First-principles data

| formula | space group | functional | theoretical energy gap [eV] |
|---|---|---|---|
| Cu2SrSnSe4 | I-42m | LAK | 0.6 |
| Ge2 Ir1 La1 Ni1 | P4/nmm | HSE06 | 0.0 |